Sr3CdPtO6 (space group R-3c); r2SCAN; mean electron effective mass: 0.56 m_e
α-PbO2-type SnO2 (space group Pbcn), -4.5% biaxial strain in the (100) plane; SCAN; mean electron effective mass: 0.21 m_e; vs experiment: unstrained SnO2 (P42/mnm): electron mass = 0.3 m_e (density-of-states)
FrRb$_4$Au$_5$ (space group P4/mmm); r2SCAN; mean electron effective mass: 0.26 m_e
Cs2SnS2O8 (space group R-3m); r2SCAN; mean electron effective mass: 1.18 m_e